monoclinic GaAl₂N₃(101) surface [No. 8]
functional: band alignment in G0W0 (on r²SCAN's bands)
ionisation energy of the most stable surface (G₀W₀): 7.36 eV
E_vac − E_CBM (G_0W_0): 2.09 eV

monoclinic Sr₂Sc₂O₅(100) surface [No. 12]
functional: band alignment in G0W0 (on r²SCAN's bands)
remark: about 1.4 eV less on a face of like energy
ionisation energy of the most stable surface (G₀W₀): 6.19 eV
E_vac − E_CBM (G_0W_0): 0.29 eV

monoclinic K₃NaMg₆Sn₂O₁₂(001) surface [No. 12]
functional: band alignment in G0W0 (on r²SCAN's bands)
remark: about 3.7 eV more on a face of like energy
ionisation energy of the most stable surface (G₀W₀): 2.94 eV
E_vac − E_CBM (G_0W_0): -3.31 eV